First-principles data

At the r2SCAN meta-GGA level, a (10-10)-oriented surface of Zr<sub>4</sub>SiC<sub>3</sub> in P6<sub>3</sub>/mmc shows a ΔE_H* (r2SCAN) of -0.77 eV, a ΔE_Cl* (r2SCAN) of -2.88 eV and an E<sub>ads</sub>(H) − E<sub>ads</sub>(Cl) (r2SCAN) of 2.12 eV.